Calculated properties

YbPdSn2 (Cmcm, No. 63) was studied in r2SCAN, where its electron velocity at the Fermi level equals 5.21 10⁵ m/s.